Calculated properties

With PBEsol+SOC, we obtain for LiI in P63mc (remark: doubtful: it includes the strain energy of another functional's geometry) a relative energy (rocksalt phase = 0) of 10.46 meV per atom. Calculations on wurtzite magnesium selenide with MACE-MPA-0 (machine-learned potential) yield a relative energy (rocksalt phase = 0) of -19.65 meV per atom.